Computed values

According to optB88-vdW, TaTiN2 in P-3m1 has a volume of the conventional unit cell of 41.55 Å³, a number of atoms in the cell of 4 and a volume per atom of 10.39 Å³. According to r2SCAN, Pt3GeS4 in Pmm2 has a unit-cell volume of 153.1 Å³ and a number of formula units Z of 1. According to PET-OMAD-S (machine-learned potential), Y6P5Bi in C2/m has a unit cell volume (24 atoms) of 559.8 Å³. At the PBEsol+D3 level, Bi2O2Se (bismuth oxyselenide) in I4/mmm shows a cell volume of 184.4 Å³ and a number of atoms in the cell of 10.